AsCu2O7V [Cm] by DFT (r2SCAN) -> d(log moment)/d(log volume) 0.25, inverse volume compressibility 26.9 GPa
Ca8La [I4/mmm] by DFT (r2SCAN) -> d(log moment)/d(log volume) 0.47, inverse volume compressibility 18.6 GPa
CuMg6MnO8 [P4/mmm] by r²SCAN+U -> d(log moment)/d(log volume) 0.11, inverse volume compressibility 169 GPa
InO5V2 [Cmcm] by r²SCAN+U -> d(log moment)/d(log volume) 0.34, inverse volume compressibility 173 GPa
FeMo5Ta6 [Immm] by DFT (r2SCAN) -> d(log moment)/d(log volume) 5.77, inverse volume compressibility 227 GPa
CrSe4Te2V2 [Pc] by r²SCAN+rVV10 -> d(log moment)/d(log volume) 0.59
Al6MnSi2 [P-62m] by DFT (r2SCAN) -> d(log moment)/d(log volume) 3.87, inverse volume compressibility 89.1 GPa
Y2Fe2Ir3B4 [Fmmm] by DFT (r2SCAN) -> d(log moment)/d(log volume) 1.18, inverse volume compressibility 196 GPa
CuFeMnTe4 [P4_122] by DFT (r2SCAN) -> d(log moment)/d(log volume) 0.89, inverse volume compressibility 56.0 GPa
Cr2Cu3O8 [P-1] by r²SCAN+U -> d(log moment)/d(log volume) -0.51, inverse volume compressibility 75.7 GPa
Cr2Pd9Te [P4/mmm] by DFT (r2SCAN) -> d(log moment)/d(log volume) 0.52, inverse volume compressibility 159 GPa
Mn5GeB2 [I4/mcm] by DFT (r2SCAN) -> d(log moment)/d(log volume) 1.51, inverse volume compressibility 124 GPa
CoNi8Rh4 [C2/m] by DFT (r2SCAN) -> d(log moment)/d(log volume) 0.94, inverse volume compressibility 223 GPa
CrP2Se6 [R3] by r²SCAN+rVV10 -> d(log moment)/d(log volume) 0.02, inverse volume compressibility 19.5 GPa
CrMn5V4 [P4/mmm] by DFT (r2SCAN) -> d(log moment)/d(log volume) 1.42, inverse volume compressibility 90.3 GPa
Ge2MnVZr2 [P-4m2] by DFT (r2SCAN) -> d(log moment)/d(log volume) 1.39, inverse volume compressibility 125 GPa
Y5Fe [C2/m] by DFT (r2SCAN) -> d(log moment)/d(log volume) 0.44, inverse volume compressibility 43.1 GPa
BiTi6Zn [Pm-3] by DFT (r2SCAN) -> d(log moment)/d(log volume) 3.95, inverse volume compressibility 102 GPa
CoNb3S6 [P6322] by DFT (r2SCAN) -> d(log moment)/d(log volume) 0.59, inverse volume compressibility 82.7 GPa
Fe3Ni2 [R-3m] by DFT (r2SCAN) -> d(log moment)/d(log volume) 0.46, inverse volume compressibility 187 GPa; vs measured: Fe0.60Ni0.40 (alloy, Fm-3m): bulk modulus 129 GPa (paramagnetic-state modulus)
NiTi3S6 [P-31c] by DFT (r2SCAN) -> d(log moment)/d(log volume) 4.09, inverse volume compressibility 68.0 GPa
AsMnS [Pmn2_1] by DFT (r2SCAN) -> d(log moment)/d(log volume) 0.69, inverse volume compressibility 62.6 GPa
FeGa6La2 [Fm-3m] by DFT (r2SCAN) -> d(log moment)/d(log volume) 0.75, inverse volume compressibility 76.4 GPa
InTa4Te8 [F-43m] by r²SCAN+rVV10 -> d(log moment)/d(log volume) 4.85, inverse volume compressibility 65.9 GPa
Al4Ni15Pt [P4/mmm] by DFT (r2SCAN) -> d(log moment)/d(log volume) 1.51, inverse volume compressibility 204 GPa
L12 AuPd3 by DFT (r2SCAN) -> d(log moment)/d(log volume) 4.00, inverse volume compressibility 174 GPa
MnNi2Sc3 [P4/mmm] by DFT (r2SCAN) -> d(log moment)/d(log volume) 0.89, inverse volume compressibility 87.9 GPa
CoMn2S8Ti2 [C2/m] by DFT (r2SCAN) -> d(log moment)/d(log volume) 0.33, inverse volume compressibility 61.2 GPa
Fe6Ge4Sc [R-3m] by DFT (r2SCAN) -> d(log moment)/d(log volume) 0.66, inverse volume compressibility 139 GPa
MnNb3Se6 [P6322] by DFT (r2SCAN) -> d(log moment)/d(log volume) 0.32, inverse volume compressibility 61.9 GPa
Fe2IrPd2Pt2 [C2/m] by DFT (r2SCAN) -> d(log moment)/d(log volume) 0.62, inverse volume compressibility 217 GPa
Ruddlesden-Popper Cu2F7K3 by DFT (r2SCAN) -> d(log moment)/d(log volume) 0.11, inverse volume compressibility 59.6 GPa